Simulation summary

Within r2SCAN meta-GGA, SrCa8Ag6 (R-3) is found to have a main component V_zz of the EFG tensor at Sr of 4.60 ×10²¹ V/m², an asymmetry parameter of the electric field gradient at Sr of 0.00, a magnitude of the Sr quadrupole coupling constant of 33.9 MHz, a highest nuclear quadrupole resonance frequency of strontium of 5.65 MHz, a main component V_zz of the EFG tensor at Ag of 2.89 ×10²¹ V/m² and an asymmetry parameter of the electric field gradient at Ag of 0.38.

Sr2YbTaO6 (P21/c) was studied in r2SCAN meta-GGA, where its main component V_zz of the EFG tensor at Sr equals -4.57 ×10²¹ V/m², its asymmetry parameter of the electric field gradient at Sr equals 0.33, its magnitude of the Sr quadrupole coupling constant equals 33.7 MHz, its highest nuclear quadrupole resonance frequency of strontium equals 5.57 MHz, its main component V_zz of the EFG tensor at Ta equals 2.83 ×10²¹ V/m² and its asymmetry parameter of the electric field gradient at Ta equals 0.69.

Within r²SCAN+rVV10, the Na-Li-Sr-Bi compound Na2Li2SrBi2 (R-3m, No. 166) is found to have a main component V_zz of the EFG tensor at Na of -0.41 ×10²¹ V/m², an asymmetry parameter of the electric field gradient at Na of 0.00, a magnitude of the Na quadrupole coupling constant of 1.03 MHz, a highest nuclear quadrupole resonance frequency of sodium of 0.514 MHz, a main component V_zz of the EFG tensor at Li of 0.20 ×10²¹ V/m² and an asymmetry parameter of the electric field gradient at Li of 0.00.

Ra3Mn2RuO9 (radium manganese ruthenium oxide) (R3m, No. 160) was studied in r²SCAN+U, where its main component V_zz of the EFG tensor at Ru equals 17.4 ×10²¹ V/m², its asymmetry parameter of the electric field gradient at Ru equals 0.30, its magnitude of the Ru quadrupole coupling constant equals 193 MHz and its highest nuclear quadrupole resonance frequency of ruthenium equals 57.0 MHz.

K5CoPoO2 (P4/mmm) was studied in r²SCAN+rVV10, where its main component V_zz of the EFG tensor at Co equals 4.19 ×10²¹ V/m², its asymmetry parameter of the electric field gradient at Co equals 0.00, its magnitude of the Co quadrupole coupling constant equals 42.6 MHz, its highest nuclear quadrupole resonance frequency of cobalt equals 9.13 MHz, its main component V_zz of the EFG tensor at Po equals 4.86 ×10²¹ V/m² and its asymmetry parameter of the electric field gradient at Po equals 0.00.

ZnBaGeSe4 (Ama2, No. 40) was studied in r²SCAN+rVV10, where its main component V_zz of the EFG tensor at Ba equals 5.58 ×10²¹ V/m², its asymmetry parameter of the electric field gradient at Ba equals 0.39, its magnitude of the Ba quadrupole coupling constant equals 31.8 MHz, its highest nuclear quadrupole resonance frequency of barium equals 16.3 MHz, its main component V_zz of the EFG tensor at Zn equals -1.58 ×10²¹ V/m² and its asymmetry parameter of the electric field gradient at Zn equals 0.38.

the Rh-Nb-Sn compound Rh2NbSn (I4/mmm, No. 139) was studied in r2SCAN meta-GGA, where its main component V_zz of the EFG tensor at Rh equals -0.58 ×10²¹ V/m², its asymmetry parameter of the electric field gradient at Rh equals 0.00, its main component V_zz of the EFG tensor at Nb equals 2.85 ×10²¹ V/m², its asymmetry parameter of the electric field gradient at Nb equals 0.00, its magnitude of the Nb quadrupole coupling constant equals 22.1 MHz and its highest nuclear quadrupole resonance frequency of niobium equals 3.68 MHz.

Within r2SCAN meta-GGA, the Ni-Pt-Sn compound Ni5PtSn2 (I4/mmm, No. 139) is found to have a main component V_zz of the EFG tensor at Sn of 0.60 ×10²¹ V/m².

Ba2Ir4GaGe4 (barium iridium gallium germanide) (Cmcm, No. 63) was studied in r2SCAN meta-GGA, where its main component V_zz of the EFG tensor at Ba equals 13.9 ×10²¹ V/m², its asymmetry parameter of the electric field gradient at Ba equals 0.29, its magnitude of the Ba quadrupole coupling constant equals 79.3 MHz, its highest nuclear quadrupole resonance frequency of barium equals 40.2 MHz, its main component V_zz of the EFG tensor at Ga equals -11.0 ×10²¹ V/m² and its asymmetry parameter of the electric field gradient at Ga equals 0.53.

the Ni-Zn-Ga compound Ni3ZnGa2 (P4/mmm, No. 123) was studied in r2SCAN meta-GGA, where its main component V_zz of the EFG tensor at Zn equals 0.51 ×10²¹ V/m², its asymmetry parameter of the electric field gradient at Zn equals 0.00, its magnitude of the Zn quadrupole coupling constant equals 1.51 MHz, its highest nuclear quadrupole resonance frequency of zinc equals 0.453 MHz, its main component V_zz of the EFG tensor at Ga equals -0.40 ×10²¹ V/m² and its asymmetry parameter of the electric field gradient at Ga equals 0.00.

the W-Mo compound WMo2 (C2/m, No. 12) was studied in r2SCAN meta-GGA, where its main component V_zz of the EFG tensor at W equals -1.86 ×10²¹ V/m² and its asymmetry parameter of the electric field gradient at W equals 0.02.

TlAgPuTe3 (thallium silver plutonium telluride) (Cmcm, No. 63) was studied in r²SCAN+rVV10, where its main component V_zz of the EFG tensor at Tl equals -3.02 ×10²¹ V/m², its asymmetry parameter of the electric field gradient at Tl equals 0.57, its main component V_zz of the EFG tensor at Ag equals -2.34 ×10²¹ V/m² and its asymmetry parameter of the electric field gradient at Ag equals 0.48.

Within r²SCAN+U+rVV10, NiPt(NH3)4(C2O4)2·4H2O (I222) is found to have a main component V_zz of the EFG tensor at N of -2.25 ×10²¹ V/m², an asymmetry parameter of the electric field gradient at N of 0.23, a magnitude of the N quadrupole coupling constant of 1.11 MHz, a highest nuclear quadrupole resonance frequency of nitrogen of 0.896 MHz, a main component V_zz of the EFG tensor at Ni of -1.59 ×10²¹ V/m² and an asymmetry parameter of the electric field gradient at Ni of 0.35.

Within r2SCAN meta-GGA, the Ba-Mg-Ir compound BaMg2Ir (Cmcm, No. 63) is found to have a main component V_zz of the EFG tensor at Ba of 9.81 ×10²¹ V/m², an asymmetry parameter of the electric field gradient at Ba of 0.80, a magnitude of the Ba quadrupole coupling constant of 56.0 MHz, a highest nuclear quadrupole resonance frequency of barium of 30.8 MHz, a main component V_zz of the EFG tensor at Mg of 2.06 ×10²¹ V/m² and an asymmetry parameter of the electric field gradient at Mg of 0.27.

Within r²SCAN+rVV10, RbTlHg2Se4 (I222) is found to have a main component V_zz of the EFG tensor at Rb of 1.75 ×10²¹ V/m², an asymmetry parameter of the electric field gradient at Rb of 0.29, a magnitude of the Rb quadrupole coupling constant of 5.65 MHz, a highest nuclear quadrupole resonance frequency of rubidium of 2.87 MHz and a main component V_zz of the EFG tensor at Tl of 2.14 ×10²¹ V/m².

Y(SeO3)Br (Pnma) was studied in r2SCAN meta-GGA, where its main component V_zz of the EFG tensor at Y equals -6.62 ×10²¹ V/m², its asymmetry parameter of the electric field gradient at Y equals 0.26, its main component V_zz of the EFG tensor at Se equals -35.6 ×10²¹ V/m², its asymmetry parameter of the electric field gradient at Se equals 0.19, its main component V_zz of the EFG tensor at Br equals 11.4 ×10²¹ V/m² and its asymmetry parameter of the electric field gradient at Br equals 0.33.

Within r2SCAN meta-GGA, Zr2VS4 (C2/m) is found to have a main component V_zz of the EFG tensor at Zr of -4.81 ×10²¹ V/m², an asymmetry parameter of the electric field gradient at Zr of 0.05, a magnitude of the Zr quadrupole coupling constant of 20.5 MHz, a highest nuclear quadrupole resonance frequency of zirconium of 6.14 MHz, a main component V_zz of the EFG tensor at V of -1.61 ×10²¹ V/m² and an asymmetry parameter of the electric field gradient at V of 0.89.

EuMg2Sb2 (europium magnesium antimonide) (P-3m1, No. 164) was studied in r²SCAN+rVV10, where its main component V_zz of the EFG tensor at Eu equals -0.21 ×10²¹ V/m², its asymmetry parameter of the electric field gradient at Eu equals 0.00, its magnitude of the Eu quadrupole coupling constant equals 4.54 MHz, its highest nuclear quadrupole resonance frequency of europium equals 1.36 MHz, its main component V_zz of the EFG tensor at Mg equals 0.042 ×10²¹ V/m² and its asymmetry parameter of the electric field gradient at Mg equals 0.00.

Within r2SCAN meta-GGA, Ti5NbAl2 (I4/mmm) is found to have a main component V_zz of the EFG tensor at Nb of 5.45 ×10²¹ V/m², an asymmetry parameter of the electric field gradient at Nb of 0.00, a magnitude of the Nb quadrupole coupling constant of 42.2 MHz, a highest nuclear quadrupole resonance frequency of niobium of 7.03 MHz, a main component V_zz of the EFG tensor at Al of -1.60 ×10²¹ V/m² and an asymmetry parameter of the electric field gradient at Al of 0.00.

Within r²SCAN+rVV10, C12H9ClN2O2Ru (P-1, No. 2) is found to have a main component V_zz of the EFG tensor at Ru of 2.64 ×10²¹ V/m², an asymmetry parameter of the electric field gradient at Ru of 0.40, a magnitude of the Ru quadrupole coupling constant of 29.4 MHz, a highest nuclear quadrupole resonance frequency of ruthenium of 8.56 MHz, a main component V_zz of the EFG tensor at Cl of 13.2 ×10²¹ V/m² and an asymmetry parameter of the electric field gradient at Cl of 0.07.

Y2MgPd5Zn2 (P4/mbm) was studied in r2SCAN meta-GGA, where its main component V_zz of the EFG tensor at Zn equals -3.87 ×10²¹ V/m², its asymmetry parameter of the electric field gradient at Zn equals 0.17, its magnitude of the Zn quadrupole coupling constant equals 11.4 MHz and its highest nuclear quadrupole resonance frequency of zinc equals 3.40 MHz.

the La-Ag-In-Al compound La2Ag4InAl3 (P-4m2, No. 115) was studied in r2SCAN meta-GGA, where its main component V_zz of the EFG tensor at La equals 5.46 ×10²¹ V/m², its asymmetry parameter of the electric field gradient at La equals 0.10, its magnitude of the La quadrupole coupling constant equals 27.2 MHz, its highest nuclear quadrupole resonance frequency of lanthanum equals 5.82 MHz, its main component V_zz of the EFG tensor at In equals -6.36 ×10²¹ V/m² and its asymmetry parameter of the electric field gradient at In equals 0.00.

Within r2SCAN meta-GGA, the Fr-Tl-Pb compound Fr2Tl3Pb (C2/c, No. 15) is found to have a main component V_zz of the EFG tensor at Fr of 13.9 ×10²¹ V/m², an asymmetry parameter of the electric field gradient at Fr of 0.22, a main component V_zz of the EFG tensor at Pb of -21.0 ×10²¹ V/m² and an asymmetry parameter of the electric field gradient at Pb of 0.43.

the Tb-Ru-Ga compound TbRuGa3 (Pm-3m, No. 221) was studied in r2SCAN meta-GGA, where its main component V_zz of the EFG tensor at Ru equals 3.03 ×10²¹ V/m², its asymmetry parameter of the electric field gradient at Ru equals 0.00, its magnitude of the Ru quadrupole coupling constant equals 33.7 MHz and its highest nuclear quadrupole resonance frequency of ruthenium equals 10.1 MHz.